Tl₆Si₅ (R3̄c, No. 167); r2SCAN meta-GGA; unit cell volume (hexagonal axes, 66 atoms): 1703 Å³
Mn4ZnGa3 (P4/mmm); r2SCAN meta-GGA; unit cell volume: 113.0 Å³; number of atoms in the cell: 8
CaCuN (P4₂/mmc, No. 131); r2SCAN meta-GGA; unit cell volume: 90.84 Å³; number of formula units Z: 2
PbMgO₃ (R3c, No. 161); r2SCAN meta-GGA; unit cell volume (hexagonal axes, 30 atoms): 361.8 Å³
CuIn₂AsS₂ (I4̄m2, No. 119); HSE06 hybrid DFT; unit cell volume: 285.0 Å³; number of formula units Z: 2; volume per atom: 23.75 Å³
scheelite-type calcium selenate; r2SCAN meta-GGA; unit cell volume: 297.1 Å³; number of atoms in the cell: 24
cobalt(III) fluoride (C2/c, No. 15); r2SCAN meta-GGA; unit cell volume (Z = 4): 192.3 Å³
Zr₂MnIr₂NiAl₂ (P4̄m2, No. 115); PET-OMat-S (machine-learned potential); unit cell volume: 121.7 Å³; number of atoms in the cell: 8; volume per atom: 15.21 Å³
In₇Sb (P6̄m2, No. 187); PET-MAD-S 1.6 (machine-learned potential); unit cell volume: 212.5 Å³; number of formula units Z: 1; volume per atom: 26.56 Å³
TiMoNi2Al4 (Pmm2); HSE06 hybrid DFT; unit cell volume: 110.2 Å³; number of formula units Z: 1
barium metavanadate (C2/m, No. 12); MACE-MPA-0 (machine-learned potential); unit cell volume (Z = 2): 343.8 Å³
α-cristobalite germanium oxide; MACE-MPA-0 (machine-learned potential); unit cell volume (12 atoms): 193.2 Å³
CsSbSTe (R3m, No. 160); DFT-LDA; unit cell volume (hexagonal axes): 388.3 Å³; number of atoms in the cell: 12
K₂AgI₂Br (Immm, No. 71); GGA-PBEsol; unit cell volume: 421.7 Å³; number of atoms in the cell: 12
ScGaAl₆ (Cmmm, No. 65); r2SCAN meta-GGA; unit cell volume (Z = 2): 271.2 Å³
ordered LaAl₀.₅Ga₀.₅O₃ (R3̄, No. 148); r2SCAN meta-GGA; unit cell volume (hexagonal axes, 30 atoms): 340.5 Å³